Compound	Symmetry	Case	Method	Unrelaxed formation energy [eV]	Change of net moment [μB]
palladium indium arsenide Pd₅InAs	P4/mmm	Va(As)×, As-rich	r2SCAN	3.32	0.0